First-principles data

At the r2SCAN + spin-orbit coupling level, electrons in Ca6ZrO8 (Fm-3m) shows a thermopower at 600 K for a doping level of 1e+18 cm⁻³ of -654 μV K⁻¹, a thermopower at 600 K for a doping level of 1e+19 cm⁻³ of -456 μV K⁻¹, a thermopower at 600 K for a doping level of 1e+20 cm⁻³ of -262 μV K⁻¹ and a thermopower at 600 K for a doping level of 1e+21 cm⁻³ of -98 μV K⁻¹. At the HSE06 + spin-orbit coupling level, holes in tetragonal BaTiO3 shows a thermopower at 600 K for a doping level of 1e+18 cm⁻³ of 711 μV K⁻¹, a thermopower at 600 K for a doping level of 1e+19 cm⁻³ of 512 μV K⁻¹, a thermopower at 600 K for a doping level of 1e+20 cm⁻³ of 315 μV K⁻¹ and a thermopower at 600 K for a doping level of 1e+21 cm⁻³ of 126 μV K⁻¹. At the r2SCAN + spin-orbit coupling level, conduction electrons in α-BeI2 shows a thermopower at 600 K for a doping level of 1e+18 cm⁻³ of -611 μV K⁻¹, a thermopower at 600 K for a doping level of 1e+19 cm⁻³ of -414 μV K⁻¹, a thermopower at 600 K for a doping level of 1e+20 cm⁻³ of -220 μV K⁻¹ and a thermopower at 600 K for a doping level of 1e+21 cm⁻³ of -76 μV K⁻¹. According to r2SCAN + spin-orbit coupling, conduction electrons in CaCuScTe3 (P21/m) (remark: The undoped crystal's own electrons and holes change the coefficient by 10 μV/K or more up to 10¹⁸ per cm³ at 300 K, up to 10¹⁹ at 600 K and up to 10²⁰ at 900 K, and the second set's often at heavier doping and lower temperature too. Those values hang on the gap, and on giving electrons and holes the same relaxation time. r2SCAN usually makes a gap too narrow. HSE06 gives these bands a gap of 0.70 eV) has a thermopower at 600 K for a doping level of 1e+18 cm⁻³ of -55 μV K⁻¹, a thermopower at 600 K for a doping level of 1e+19 cm⁻³ of -256 μV K⁻¹, a thermopower at 600 K for a doping level of 1e+20 cm⁻³ of -149 μV K⁻¹ and a thermopower at 600 K for a doping level of 1e+21 cm⁻³ of -43 μV K⁻¹. According to HSE06 + spin-orbit coupling, electrons in SrTa2V2O11 (Cm) has a thermopower at 600 K for a doping level of 1e+18 cm⁻³ of -618 μV K⁻¹, a thermopower at 600 K for a doping level of 1e+19 cm⁻³ of -421 μV K⁻¹, a thermopower at 600 K for a doping level of 1e+20 cm⁻³ of -232 μV K⁻¹ and a thermopower at 600 K for a doping level of 1e+21 cm⁻³ of -105 μV K⁻¹. According to HSE06 hybrid DFT, holes in PrNbO4 (C2/c) has a thermopower at 600 K for a doping level of 1e+18 cm⁻³ of 762 μV K⁻¹, a thermopower at 600 K for a doping level of 1e+19 cm⁻³ of 563 μV K⁻¹, a thermopower at 600 K for a doping level of 1e+20 cm⁻³ of 366 μV K⁻¹ and a thermopower at 600 K for a doping level of 1e+21 cm⁻³ of 180 μV K⁻¹. According to HSE06 + spin-orbit coupling, holes in Pb2O3 (P21/c) has a thermopower at 600 K for a doping level of 1e+18 cm⁻³ of 719 μV K⁻¹, a thermopower at 600 K for a doping level of 1e+19 cm⁻³ of 521 μV K⁻¹, a thermopower at 600 K for a doping level of 1e+20 cm⁻³ of 323 μV K⁻¹ and a thermopower at 600 K for a doping level of 1e+21 cm⁻³ of 132 μV K⁻¹. At the HSE06 + spin-orbit coupling level, electrons in K3(B12H12)Br (R-3m) shows a thermopower at 600 K for a doping level of 1e+18 cm⁻³ of -478 μV K⁻¹, a thermopower at 600 K for a doping level of 1e+19 cm⁻³ of -283 μV K⁻¹ and a thermopower at 600 K for a doping level of 1e+20 cm⁻³ of -113 μV K⁻¹. According to HSE06 + spin-orbit coupling, electrons in Bi2Sb2S3 (R-3m) has a thermopower at 600 K for a doping level of 1e+18 cm⁻³ of -45 μV K⁻¹, a thermopower at 600 K for a doping level of 1e+19 cm⁻³ of -194 μV K⁻¹, a thermopower at 600 K for a doping level of 1e+20 cm⁻³ of -181 μV K⁻¹ and a thermopower at 600 K for a doping level of 1e+21 cm⁻³ of -72 μV K⁻¹. At the HSE06 + spin-orbit coupling level, holes in CaBi2ZrO6 (R3) (remark: The holes are so heavy that they may hop rather than move in bands, which the calculation assumes) shows a thermopower at 600 K for a doping level of 1e+18 cm⁻³ of 800 μV K⁻¹, a thermopower at 600 K for a doping level of 1e+19 cm⁻³ of 602 μV K⁻¹, a thermopower at 600 K for a doping level of 1e+20 cm⁻³ of 403 μV K⁻¹ and a thermopower at 600 K for a doping level of 1e+21 cm⁻³ of 205 μV K⁻¹. According to r2SCAN + spin-orbit coupling, holes in Y2Pt2O7 (Fd-3m) (remark: The holes are so heavy that they may hop rather than move in bands, which the calculation assumes) has a thermopower at 600 K for a doping level of 1e+18 cm⁻³ of 836 μV K⁻¹, a thermopower at 600 K for a doping level of 1e+19 cm⁻³ of 637 μV K⁻¹, a thermopower at 600 K for a doping level of 1e+20 cm⁻³ of 439 μV K⁻¹ and a thermopower at 600 K for a doping level of 1e+21 cm⁻³ of 241 μV K⁻¹. At the HSE06 + spin-orbit coupling level, holes in CaRu2P2 (I4/mmm) shows a thermopower at 600 K for a doping level of 1e+18 cm⁻³ of -2 μV K⁻¹, a thermopower at 600 K for a doping level of 1e+19 cm⁻³ of -2 μV K⁻¹, a thermopower at 600 K for a doping level of 1e+20 cm⁻³ of -2 μV K⁻¹ and a thermopower at 600 K for a doping level of 1e+21 cm⁻³ of -2 μV K⁻¹. At the HSE06 + spin-orbit coupling level, holes in CdS (P63mc) shows a thermopower at 600 K for a doping level of 1e+18 cm⁻³ of 668 μV K⁻¹, a thermopower at 600 K for a doping level of 1e+19 cm⁻³ of 470 μV K⁻¹, a thermopower at 600 K for a doping level of 1e+20 cm⁻³ of 276 μV K⁻¹ and a thermopower at 600 K for a doping level of 1e+21 cm⁻³ of 110 μV K⁻¹. According to HSE06 + spin-orbit coupling, conduction electrons in Sr2Ca(BO3)2 (C2/m) has a thermopower at 600 K for a doping level of 1e+18 cm⁻³ of -515 μV K⁻¹, a thermopower at 600 K for a doping level of 1e+19 cm⁻³ of -319 μV K⁻¹ and a thermopower at 600 K for a doping level of 1e+20 cm⁻³ of -140 μV K⁻¹. According to HSE06 + spin-orbit coupling, electrons in Ta2O5 (Cm) has a thermopower at 600 K for a doping level of 1e+18 cm⁻³ of -732 μV K⁻¹, a thermopower at 600 K for a doping level of 1e+19 cm⁻³ of -534 μV K⁻¹, a thermopower at 600 K for a doping level of 1e+20 cm⁻³ of -336 μV K⁻¹ and a thermopower at 600 K for a doping level of 1e+21 cm⁻³ of -144 μV K⁻¹. At the r2SCAN + spin-orbit coupling level, conduction electrons in K2CuTaSe4 (Fddd) shows a thermopower at 600 K for a doping level of 1e+18 cm⁻³ of -726 μV K⁻¹, a thermopower at 600 K for a doping level of 1e+19 cm⁻³ of -528 μV K⁻¹, a thermopower at 600 K for a doping level of 1e+20 cm⁻³ of -330 μV K⁻¹ and a thermopower at 600 K for a doping level of 1e+21 cm⁻³ of -133 μV K⁻¹.